DFT results

formula  method  nuclear spin memories per defect
NV⁻ in strained 3C-SiC (ε = (+2, +2, +2)%, [¹³C] = 0.53%, [²⁹Si] = 2.68%)  r2SCAN hyperfine tensors  0.474